1. As₂TeSe₂ (C2/m, No. 12): r2SCAN+rVV10 density 5.55 g/cm3, formation energy with respect to competing phases 2 meV atom⁻¹, cohesive energy of the solid 2.90 eV atom⁻¹
2. AgInSn2 (P4/mmm), +6.75% shear strain between [100] and [001]: AM05 lowest optical-branch frequency at the BZ center (negative for an imaginary mode) 33.90 cm-1
3. Fe₂OsBr₈ (C2/m, No. 12): r2SCAN+U+rVV10 magnetization 0.22 T
4. La₂CdSi₂ (P4/mbm, No. 127): r²SCAN r2SCAN electron-phonon resistivity at 300 K in the lowest-resistivity direction 69.63 uOhm cm
5. Na₂O(111) (antifluorite structure) covered by Ir(111): r2SCAN+rVV10 (remark: this method failed a lab check: a work of adhesion's change between two substrates) work of separation W_sep 0.760 J/m2, work of adhesion (limited to the metal's work of cohesion) 0.760 J/m2, wetting angle 138 degrees
6. Sn2TeAt2 (R-3m): r2SCAN+rVV10 Sn-projected ⟨ω_ph⟩ 73 cm-1, Te-projected ⟨ω_ph⟩ 88 cm-1, At-projected ⟨ω_ph⟩ 52 cm-1
7. amorphous Si₁₇Se₈₃: r2SCAN with HSE06's shift (remark: a learned potential made the glass; this method failed a lab check: Tauc gap, between like materials) theoretical Tauc gap 1.763 eV
8. amorphous Nb₀.₇La₀.₃O₂.₂ on an AlGaAs₂ substrate: r2SCAN with hybrid band edges (remark: a learned potential made the glass; this method failed its lab check) conduction band discontinuity (barrier for electrons) 0.365 eV, valence band discontinuity (barrier for holes) 3.302 eV